Computed values

GFN1-xTB (tight binding) predicts that ordered InP$_{0.75}$Sb$_{0.25}$ in P$\bar{4}$3m has a shear modulus (VRH average) of 15.62 GPa, an isotropic Young's modulus in the Voigt–Reuss–Hill (VRH) scheme of 43.24 GPa, a second-order elastic constant C$_{11}$ of 78.93 GPa, a second-order elastic constant C$_{12}$ of 54.04 GPa, a second-order elastic constant C$_{44}$ of 18.18 GPa and a Poisson's ratio (Voigt–Reuss–Hill average) of 0.384.